Calculated properties

DFT-PBEsol predicts that Fr<sub>5</sub>CuO<sub>2</sub>Po [P4/mmm, no. 123] has a lowest Γ-point phonon frequency excluding acoustic modes (imaginary reported as negative) of 25.76 cm-1. DFT-r2SCAN gives Ba<sub>3</sub>Sr<sub>3</sub>NbO<sub>8</sub> [R-3m, no. 166] a net spin moment of 0.05 μB per atom. DFT-r2SCAN predicts that EuHBr [P4/nmm, no. 129] has a ΔH<sub>f</sub> of -1.56 eV/atom. r2SCAN+rVV10 shifted to the HSE06 gap gives CsLiNpS3 [Cmcm] a refractive index n (λ → ∞) of 2.16, a high-frequency dielectric constant of 4.68, a n at 589 nm of 2.27, a long-wavelength birefringence of 0.186, a 589 nm birefringence of 0.231 and a direct absorption edge (α = 1 μm⁻¹) of 2.91 eV. r2SCAN+rVV10 with HSE06 band edges predicts that a cubic NdHg(110) contact on tetragonal magnesium fluoride (110) (remark: this method failed a lab check: a barrier's change between two metals on one substrate; 4f levels left out) has an electron Schottky barrier of 2.04 eV and a hole Schottky barrier of 7.59 eV. r2SCAN+U and HSE06 gives NiAs<sub>2</sub>O<sub>6</sub> [P-31m, no. 162] a high-frequency dielectric constant of 3.84, an ionic dielectric constant of 5.89, a refr. index of 1.96, a birefringence δ of 0.141, a normal-incidence reflectivity from ε<sub>∞</sub> of 0.105 and an α<sub>e</sub> of 10.2 Å³ per formula unit. AM05 gives the (100) facet of FePtCu [Imm2, no. 44] (4.0 Å thick film) a DOS near E<sub>F</sub> (about ±0.2 eV) of 0.925 states/eV per atom, a spin polarization near the Fermi level of -65.40 % and a largest local magnetic moment (spin contribution) of 3.146 Bohr magnetons. r2SCAN+rVV10 gives Cs<sub>3</sub>Ag<sub>2</sub>BiBr<sub>8</sub> [P-3m1, no. 164] a ΔH<sub>f</sub> of -1.21 eV/atom.